Simulation summary

crystal & symmetry & functional & volume of the unit cell [Å³] & number of atoms in the cell \\
\hline
RuCaSrH₆ & F-43m, No. 216 & DFT (LDA) & 381.5 & 36 \\